According to r2SCAN+rVV10, GaSbTe [Pnma] has a magnetic moment per formula unit of 0.00 μB.
According to HSE06, BCa2ClN2 [R-3m] has a total spin moment per formula unit of 0.00 μB.
According to PBE, Zr3Os5Al [R-3m] has a net magnetic moment of 0.00 μB per formula unit.
According to r2SCAN, AlCo3Li4O8 [R-3m] has a total magnetic moment per formula unit of 0.00 μB.
According to PBEsol, AlLu2Ni2 [Immm] has a total magnetic moment per formula unit of 0.00 μB.
At the r2SCAN level, As4Cu29MgO40 [P-1] (remark: the magnetic order is undecided) shows a magnetic moment of 1.00 μB per formula unit.
At the r2SCAN+rVV10 level, tin tetraborate [Pmn2_1] shows a total spin moment of 0.00 μB/formula unit.
According to r2SCAN, MgNi2Pd9Te2 [C2/m] (remark: the magnetic order is undecided) has a magnetic moment of 2.29 μB/formula unit.
At the r2SCAN level, AuLi2Pd [Fm-3m] shows a total magnetic moment of 0.00 μB/formula unit.
At the r2SCAN level, KCo4S4 [I4/mmm] (remark: the magnetic order is undecided) shows a magnetic moment per formula unit of 0.00 μB.
At the r2SCAN+rVV10 level, GeO5Te [P2_1/c] shows a total spin moment per formula unit of 0.00 μB.
At the r2SCAN+rVV10 level, CsHgInSe3 [C2/c] shows a total magnetic moment of 0.00 μB per formula unit.
According to r2SCAN+rVV10, AuRhGe2S6 [Pbcn] has a total spin moment of 0.00 μB/formula unit.
According to sX-LDA, plutonium trichloride [P6_3/m] has a net magnetic moment of 5.0 μB/formula unit.
According to r2SCAN, Lu2NiGe6 [C2/m] has a magnetic moment of 0.00 μB/formula unit.
At the LDA level, Au7Co [I4/mmm] (remark: not the ground state) shows a net magnetic moment of 1.67 μB per formula unit.
At the r2SCANh level, CdMo12O48Zn11 [C2] shows a total magnetic moment of 0.00 μB per formula unit.
According to r2SCAN+rVV10, AgV2Te4 [I41/amd] has a magnetic moment of 3.63 μB/formula unit.
According to r2SCAN, Co3FeSi2 [C2/m] (remark: another spin order may be lower) has a total magnetic moment per formula unit of 5.84 μB.
At the PBE level, Hf2Mg2O12Zr3 [P1] shows a total spin moment per formula unit of 0.00 μB.
At the PBE level, CaGeHSc [P-6m2] shows a total spin moment of 0.00 μB/formula unit.
According to r2SCAN+U, Ca2IrNiO6 [P2_1/c] has a net moment per formula unit of 0.00 μB.
According to r2SCAN, Ir2O6Sc [P2_1/m] (remark: the magnetic order is undecided) has a total magnetic moment of 0.00 μB/formula unit.
At the HSE06 level, La4Si3 [I-43d] shows a net moment of 0.00 μB/formula unit.
According to HSE06+D3, BiGaO3 [R-3] has a total magnetic moment per formula unit of 0.00 μB.
At the r2SCAN level, Al3AuCa [I4mm] shows a magnetic moment of 0.00 μB per formula unit.
At the r2SCAN level, VAs2O4 [P42/mbc] shows a net moment of 0.00 μB/formula unit.
At the r2SCAN+rVV10 level, Cu2MgSnS4 [Pmn21] shows a magnetic moment of 0.00 μB per formula unit.
At the PBE level, BaCaGa4O8 [Imm2] shows a net magnetic moment of 0.00 μB/formula unit.
At the r2SCAN+rVV10 level, As3Ga5Te3 [Pmm2] shows a total spin moment of 0.00 μB per formula unit.
According to r2SCAN+rVV10, O14Ru3Sr6 [P3] has a net moment per formula unit of 0.00 μB.
At the r2SCAN+rVV10 level, Cs2HgSnTe4 [I-42m] shows a total magnetic moment per formula unit of 0.00 μB.